DFT results

Q: What does DFT (r2SCAN) give for tetragonal O5PTa (at 300 K)?
A: The lattice thermal conductivity (a) is 12 W/(m K), the lattice thermal conductivity (b) is 12 W/(m K) and the lattice thermal conductivity (c) is 8.9 W/(m K).

Task: estimate the r2SCAN+rVV10 result for Cu2MoSe4 (space group No. 111) (at 300 K).
Answer: lattice thermal conductivity (a) 6.7 W/(m K), lattice thermal conductivity (b) 6.7 W/(m K) and lattice thermal conductivity (c) 1.2 W/(m K)

Task: estimate the DFT (r2SCAN) result for Mg2N8Si5 (space group No. 9) (at 600 K).
Answer: lattice thermal conductivity (a) 5.1 W/(m K), lattice thermal conductivity (b) 3.8 W/(m K) and lattice thermal conductivity (c) 6.3 W/(m K)

Q: What does r2SCAN+rVV10 give for Bi2GeSe4 (space group No. 160) (at 300 K)?
A: The lattice thermal conductivity (a) is 2.2 W/(m K), the lattice thermal conductivity (b) is 2.2 W/(m K) and the lattice thermal conductivity (c) is 0.44 W/(m K).

As measured, O2Sn (P42/mnm) has a thermal conductivity of 0.311 W/(cm K) (ceramic, 315 K, 98 wt% O2Sn, bulk density 6.5 g/cm3).
Task: estimate the DFT (r2SCAN) result for pyrite-type O2Sn (space group No. 205) (at 300 K).
Answer: lattice thermal conductivity 20 W/(m K), isotopically pure lattice thermal conductivity 21 W/(m K), lattice thermal conductivity in 100 nm grains 11 W/(m K), lattice thermal diffusivity 7.2 mm²/s, isochoric heat capacity 2.78 MJ/(m³ K) and heat capacity weighted anharmonic linewidth percent of frequency 1.0

Q: What does r2SCAN+U give for Dy2NiMnO6 (space group P21/c) (at 600 K)?
A: The lattice thermal conductivity (a) is 3.4 W/(m K), the lattice thermal conductivity (b) is 3.5 W/(m K) and the lattice thermal conductivity (c) is 3.6 W/(m K).

Q: What does r2SCAN+U give for LaCrTeO6 (space group P-31c) (at 300 K)?
A: The lattice thermal conductivity is 7.8 W/(m K), the isotopically pure lattice thermal conductivity is 7.8 W/(m K), the lattice thermal conductivity in 100 nm grains is 5.7 W/(m K), the lattice thermal diffusivity is 3.4 mm²/s, the isochoric heat capacity is 2.29 MJ/(m³ K) and the heat capacity weighted anharmonic linewidth percent of frequency is 0.94.

Task: estimate the r2SCAN+U result for Ba3Fe2PtO9 (space group P63mc) (at 600 K).
Answer: lattice thermal conductivity (a) 1.4 W/(m K), lattice thermal conductivity (b) 1.4 W/(m K) and lattice thermal conductivity (c) 1.4 W/(m K)

Q: What does DFT (r2SCAN) give for CaLa2S4 (space group No. 122) (at 600 K)?
A: The lattice thermal conductivity (a) is 0.98 W/(m K), the lattice thermal conductivity (b) is 0.98 W/(m K) and the lattice thermal conductivity (c) is 0.90 W/(m K).

Task: estimate the DFT (r2SCAN) result for olivine-type Ca2S4Si (at 300 K).
Answer: lattice thermal conductivity 3.9 W/(m K), isotopically pure lattice thermal conductivity 3.9 W/(m K), lattice thermal conductivity in 100 nm grains 2.7 W/(m K), lattice thermal diffusivity 2.6 mm²/s, isochoric heat capacity 1.47 MJ/(m³ K) and heat capacity weighted anharmonic linewidth percent of frequency 1.4

Q: What does r2SCAN+U give for Mg14ZnMnO16 (space group Pmmm) (at 300 K)?
A: The lattice thermal conductivity is 24 W/(m K), the isotopically pure lattice thermal conductivity is 25 W/(m K), the lattice thermal conductivity in 100 nm grains is 10 W/(m K), the lattice thermal diffusivity is 7.3 mm²/s, the isochoric heat capacity is 3.31 MJ/(m³ K) and the heat capacity weighted anharmonic linewidth percent of frequency is 1.0.

Q: What does DFT (r2SCAN) give for BaFMgP (space group No. 129) (at 300 K)?
A: The lattice thermal conductivity is 5.8 W/(m K), the isotopically pure lattice thermal conductivity is 5.9 W/(m K), the lattice thermal conductivity in 100 nm grains is 3.8 W/(m K), the lattice thermal diffusivity is 3.4 mm²/s, the isochoric heat capacity is 1.71 MJ/(m³ K) and the heat capacity weighted anharmonic linewidth percent of frequency is 1.4.

Task: estimate the DFT (r2SCAN) result for apatite-type As3Ba5ClO12 (at 300 K).
Answer: lattice thermal conductivity (a) 0.98 W/(m K), lattice thermal conductivity (b) 0.98 W/(m K) and lattice thermal conductivity (c) 1.2 W/(m K)

Q: What does DFT (r2SCAN) give for SrCu(TeO3)2 (space group C2/c) (at 300 K)?
A: The lattice thermal conductivity (a) is 1.8 W/(m K), the lattice thermal conductivity (b) is 3.2 W/(m K) and the lattice thermal conductivity (c) is 2.2 W/(m K).

Task: estimate the DFT (r2SCAN) result for HoNbO6Sr2 (space group No. 14) (at 600 K).
Answer: lattice thermal conductivity 1.7 W/(m K), isotopically pure lattice thermal conductivity 1.7 W/(m K), lattice thermal conductivity in 100 nm grains 1.5 W/(m K), lattice thermal diffusivity 0.60 mm²/s, isochoric heat capacity 2.80 MJ/(m³ K) and heat capacity weighted anharmonic linewidth percent of frequency 7.8

Task: estimate the DFT (r2SCAN) result for HoO2Rb (space group No. 166) (at 600 K).
Answer: lattice thermal conductivity 3.8 W/(m K), isotopically pure lattice thermal conductivity 3.8 W/(m K), lattice thermal conductivity in 100 nm grains 3.2 W/(m K), lattice thermal diffusivity 1.6 mm²/s, isochoric heat capacity 2.38 MJ/(m³ K) and heat capacity weighted anharmonic linewidth percent of frequency 4.2

Q: What does r2SCAN+rVV10 give for GeInS3 (space group No. 12) (at 300 K)?
A: The lattice thermal conductivity is 2.6 W/(m K), the isotopically pure lattice thermal conductivity is 2.6 W/(m K), the lattice thermal conductivity in 100 nm grains is 2.0 W/(m K), the lattice thermal diffusivity is 1.6 mm²/s, the isochoric heat capacity is 1.66 MJ/(m³ K) and the heat capacity weighted anharmonic linewidth percent of frequency is 2.6.

Q: What does DFT (r2SCAN) give for Pt2SSe (space group No. 115) (at 300 K)?
A: The lattice thermal conductivity is 49 W/(m K), the isotopically pure lattice thermal conductivity is 50 W/(m K), the lattice thermal conductivity in 100 nm grains is 17 W/(m K), the lattice thermal diffusivity is 26 mm²/s, the isochoric heat capacity is 1.86 MJ/(m³ K) and the heat capacity weighted anharmonic linewidth percent of frequency is 0.31.

Q: What does r2SCAN+U give for FeGd3O6 (space group No. 36) (at 300 K)?
A: The lattice thermal conductivity is 4.7 W/(m K), the isotopically pure lattice thermal conductivity is 4.8 W/(m K), the lattice thermal conductivity in 100 nm grains is 3.0 W/(m K), the lattice thermal diffusivity is 2.0 mm²/s, the isochoric heat capacity is 2.42 MJ/(m³ K) and the heat capacity weighted anharmonic linewidth percent of frequency is 2.1.

Q: What does DFT (r2SCAN) give for HfO6SrTe (space group No. 163) (at 300 K)?
A: The lattice thermal conductivity (a) is 6.9 W/(m K), the lattice thermal conductivity (b) is 6.9 W/(m K) and the lattice thermal conductivity (c) is 3.2 W/(m K).

Task: estimate the DFT (r2SCAN) result for Al3GaN4 (space group No. 8) (at 300 K).
Answer: lattice thermal conductivity (a) 130 W/(m K), lattice thermal conductivity (b) 170 W/(m K) and lattice thermal conductivity (c) 140 W/(m K)

Q: What does DFT (r2SCAN) give for N2NbY (space group No. 194) (at 300 K)?
A: The lattice thermal conductivity is 84 W/(m K), the isotopically pure lattice thermal conductivity is 84 W/(m K), the lattice thermal conductivity in 100 nm grains is 34 W/(m K), the lattice thermal diffusivity is 33 mm²/s, the isochoric heat capacity is 2.58 MJ/(m³ K) and the heat capacity weighted anharmonic linewidth percent of frequency is 0.29.

Q: What does DFT (r2SCAN) give for SrCu2GeS4 (space group P3221) (at 300 K)?
A: The lattice thermal conductivity (a) is 1.8 W/(m K), the lattice thermal conductivity (b) is 1.8 W/(m K) and the lattice thermal conductivity (c) is 1.7 W/(m K).

Task: estimate the DFT (r2SCAN) result for Ba3Ga3O14Si2Ta (space group No. 150) (at 300 K).
Answer: lattice thermal conductivity 2.9 W/(m K), isotopically pure lattice thermal conductivity 2.9 W/(m K), lattice thermal conductivity in 100 nm grains 2.0 W/(m K), lattice thermal diffusivity 1.4 mm²/s, isochoric heat capacity 2.14 MJ/(m³ K) and heat capacity weighted anharmonic linewidth percent of frequency 2.4